Calculated properties

compound	symmetry	theory	result
CdHgAsBr	R3m, no. 160	PET-OMAD-S (machine-learned potential)	cell volume V (hexagonal axes, Z = 3) 370.5 Å³
Mn	Im-3m, no. 229	PET-OMat-S (machine-learned potential)	cell volume V (2 atoms) 22.62 Å³; volume per atom 11.31 Å³
Zn3S2Te	Imm2	DFT (PBEsol)	unit cell volume (Z = 2) 261.8 Å³
NaCo3O4	I-42m	r2SCAN+U	unit cell volume (Z = 2) 197.9 Å³